Computed values

Ga2AlBAs4 [#8]
functional: DFT (PBEsol)
volume of the unit cell: 323.0 Å³
number of formula units Z: 2
volume per atom: 20.19 Å³

MgCdSn2P4 [#82]
functional: r2SCAN meta-GGA
volume of the unit cell: 404.0 Å³
number of formula units Z: 2

CuTiO2 [P-1]
functional: r2SCAN+U
volume of the unit cell: 732.2 Å³
number of formula units Z: 16

Zr2SnN [#166]
functional: r2SCAN meta-GGA
volume of the unit cell (hexagonal axes): 209.5 Å³
number of atoms in the cell: 12